Simulation summary

Formula & Symmetry & Case & Theory & Minimum optical phonon frequency ω$_{min}$ at the Γ point (imaginary modes negative) [cm^-1] \\
\hline
SiC & #187 & (0001) in-plane biaxial strain of -1.5% & LDA & 70.75 \\
beta1-ZnNi & #123 & - & PET-OMat-S (machine-learned potential) & 213.4 \\